Computed values

Within PBEsol, tetragonal Sc2Cu2In in P4/mbm is found to have a formation energy of -0.40 eV/atom.
BaCa2CuF8 in P-1 was studied in r2SCAN, where its elastic constant (C11) equals 111 GPa, its elastic constant (C12) equals 56.4 GPa, its elastic constant (C13) equals 51.1 GPa, its elastic constant (C22) equals 89.5 GPa, its elastic constant (C23) equals 42.6 GPa and its elastic constant (C33) equals 103 GPa.
tetragonal CaAg2F8 in I422 was studied in r2SCAN, where its refractive indices for light polarised (across c) equals 1.628 and its refractive indices for light polarised (along c) equals 1.711.
Within r2SCAN, rhombohedral NiCr3S6 in R-3 (T = 600 K) (remark: metallic, and in good metals electrons carry most of the heat; the lattice part leaves out scattering by electrons, so may be too high) is found to have a lattice thermal conductivity of 2.5 W/(m K), an isotopically pure lattice thermal conductivity of 2.5 W/(m K), a lattice thermal conductivity in 100 nm grains of 2.0 W/(m K), a lattice thermal diffusivity of 1.0 mm²/s, an isochoric heat capacity of 2.39 MJ/(m³ K) and a heat capacity weighted anharmonic linewidth percent of frequency of 3.8.
orthorhombic Y3AgAu2Zn2In in Amm2 was studied in r2SCAN, where its bulk modulus equals 89 GPa.
hexagonal Ti2GeN in P63/mmc was studied in optB88-vdW (remark: without LO-TO splitting), where its highest zone-center phonon frequency equals 562 cm-1.
AgPuF6 in R-3 was studied in r²SCAN+U, where its sizes of spin moments (with spin-orbit coupling, Pu) equals 2.65 μB and its net spin moment (with spin-orbit coupling) equals 2.85 μB per formula unit.
Within r²SCAN+U, sigma-Ni2P2O7 in P21/c (at 600 K) is found to have a frequency below which heat is carried (50%) of 70 cm-1 and a frequency below which heat is carried (90%) of 274 cm-1.
119Sn Mössbauer spectroscopy of cubic La7Sn in Fm-3m was studied in r2SCAN, where its isomer shift against CaSnO3 or SnO2 (Sn) equals 1.81 mm/s and its quadrupole splitting (Sn) equals 0.00 mm/s.
A (100) slab of cubic Mg3NiO4 in Pm-3m (outermost layer MgNiO2, subsurface Mg2O2, from the bulk band edges) was studied in HSE06, where its surface electron affinity equals 0.89 eV.
A (010) slab of orthorhombic SrIn2Se4 in Fddd (outermost layer a half layer of Sr, subsurface Se, In2Se2, Se and Sr) was studied in r²SCAN+rVV10, where its mean surface energy equals 0.57 J/m², its filled surface states above valence top equals 0.44 eV and its mean tensile surface stress averaged over directions equals -0.2 N/m.
monoclinic La2CuPtO6 in C2/m was studied in r²SCAN+U, where its net magnetic moment equals 0.00 μB/atom.
Within HSE06, a defect pair of O at the C position and Al at the Si position in 3C-silicon carbide in F-43m is found to have a net spin moment (charge +1) of 0 μB.
monoclinic Li3LaPu2S6 in C2/m was studied in HSE06, where its computed band gap equals 2.45 eV.
Within r2SCAN, ullmannite-type IrSbSe in P213 is found to have a largest shear thickness coupling k2 of 0.1 %, a largest clamped film e31f of 0.11 C/m² and a largest harvesting figure of 0.1 GPa.
rhombohedral Al6IrO12 in R-3 (temperature: 300) was studied in HSE06, where its share of the heat-carrying phonons' scattering that is by four-phonon collisions at 300 K by the Boltzmann equation in HSE06 equals 2.9 % and its free path beyond which half of the heat is carried at 300 K by the Boltzmann equation in HSE06 equals 43.5 nm.
monoclinic RbNaMgO2 in C2/c (under 10 GPa pressure) was studied in PBEsol, where its lowest optical phonon at the zone centre (negative if imaginary) equals 72.02 cm⁻¹, its mean electronic relative permittivity equals 3.110 and its long-wavelength refractive index (mean over directions) equals 1.764.
S at the O position in baddeleyite-type titanium dioxide (at (0.05, 0.74, 0.54), Wyckoff 4e, for the growth condition that minimizes the defect's E_f) was studied in r²SCAN with HSE06 band edges (remark: further charges may be stable), where its formation energy with Fermi level at valence band top (charge +4) equals -5.68 eV and its formation energy with Fermi level at valence band top (charge 0) equals 2.66 eV.
rock salt magnesium sulfide (temperature: 300) was studied in Boltzmann equation in the hybrid HSE06, where its mean lattice thermal conductivity in HSE06 at 300 K equals 15.7 W/(m K), its lattice thermal conductivity in its worst direction at 300 K by the Boltzmann equation in HSE06 equals 15.71 W/(m K), its ratio of the best direction's lattice thermal conductivity to the worst's at 300 K by the Boltzmann equation in HSE06 equals 1.00, its mean width of the phonons, as a share of their frequency, at 300 K by the Boltzmann equation in HSE06 equals 1.49 % and its share of the lattice thermal conductivity that is tunnelling between modes at 300 K by the Boltzmann equation in HSE06 equals 1.33 %.
Within r²SCAN+rVV10, PtSeS in R-3m is found to have a bulk modulus of 47 GPa.
Within r2SCAN, 193Ir Mössbauer spectroscopy of rhombohedral V2IrN in R-3m is found to have an isomer shift against Ir metal (Ir) of 0.53 mm/s.
Within r2SCAN, CrB-type YCo is found to have a shear modulus of 30.6 GPa, a Young's modulus of 80.0 GPa, a Poisson ratio of 0.31, a density of 5.87 g/cm³, a hydrostatic bulk modulus of 67.9 GPa and a universal anisotropy index of 0.67.
Within r²SCAN+rVV10, an Al(111)/TiB2(10-11) junction, lattice match 2 is found to have a work of separation of 2.71 J/m², a shortest distance across of 2.17 Å and a contact potential of -0.477 eV.
Within r2SCAN, tetragonal Mn4Rh3Pt in P4/mmm is found to have a bulk modulus of 166 GPa.
Within r²SCAN shifted to the HSE06 gap, orthorhombic Ba2PoF8 in Imm2 is found to have a refractive index at long wavelengths of 1.68, an electronic permittivity of 2.82, a refractive index at 589 nm of 1.70, a birefringence at long wavelengths of 0.061, a birefringence at 589 nm of 0.064 and a Abbe number of 54.
pyrochlore Mn2In2O7 was studied in r²SCAN+U, where its largest atomic moment equals 2.68 μB, its magnetisation equals 0.61 T and its lead of parallel spins over the best other order equals 13 meV per magnetic atom.
Within r²SCAN+rVV10, Nb(110) on HfO2(−111) (baddeleyite structure) (remark: this method failed a lab check: a work of adhesion's change between two substrates) is found to have a work of separation of 1.92 J/m², a work of adhesion (at most twice the metal's surface energy) of 1.92 J/m² and a contact angle of 103 degrees.
hexagonal Mo2Cu3Ni in P-6m2 was studied in PET-OMat-S (machine-learned potential), where its formation energy equals 0.26 eV/atom.
cubic Sc3Al5O12 in Ia-3d (temperature: 300) was studied in Boltzmann equation in PET-MAD, on a structure that the potential relaxed and DFT didn't, where its mean lattice thermal conductivity at 300 K by the Boltzmann equation in a learned potential equals 6.03 W/(m K), its lattice thermal conductivity in its best direction at 300 K by the Boltzmann equation in a learned potential equals 6.03 W/(m K), its lattice thermal conductivity in its worst direction at 300 K by the Boltzmann equation in a learned potential equals 6.03 W/(m K), its ratio of the best direction's lattice thermal conductivity to the worst's at 300 K by the Boltzmann equation in a learned potential equals 1.00, its mean lattice thermal conductivity with one isotope of each element at 300 K by the Boltzmann equation in a learned potential equals 6.03 W/(m K) and its mean width of the phonons, as a share of their frequency, at 300 K by the Boltzmann equation in a learned potential equals 2.20 %.
Within r²SCAN + SOC, holes in Sr3In2P4 in Pnnm (remark: The undoped crystal's own electrons and holes change the coefficient by 10 μV/K or more up to 10¹⁸ per cm³ at 900 K, and the second set's often at heavier doping and lower temperature too. Those values hang on the gap, and on giving electrons and holes the same relaxation time. r2SCAN usually makes a gap too narrow. HSE06 gives these bands a gap of 1.33 eV) is found to have a highest power factor over relaxation time (300 K) of 6.0 ×10¹⁰ W/(m K² s), a highest power factor over relaxation time (600 K) of 17 ×10¹⁰ W/(m K² s) and a highest power factor over relaxation time (900 K) of 29 ×10¹⁰ W/(m K² s).
PbSb4S7 in P21/m was studied in r²SCAN+rVV10, where its electrons per atom (filled shells, Pb 6s) equals 1.9, its band centre from the valence band top (filled shells, Pb 6s) equals -6.85 eV, its electrons per atom (filled shells, Pb 6p) equals 1.6, its electrons per atom (filled shells, Sb 5s) equals 1.9, its band centre from the valence band top (filled shells, Sb 5s) equals -8.25 eV and its electrons per atom (filled shells, Sb 5p) equals 2.4.
Within r2SCAN, a defect pair of a Si monovacancy and As at the Si position in zinc blende SiGe (chemically ordered alloy) (remark: As_Si–v_Si(+1) can rearrange into a lower defect) is found to have a binding energy (positive if they attract) (As_Si(+1) + v_Si(0) → As_Si–v_Si(+1)) of 0.18 eV.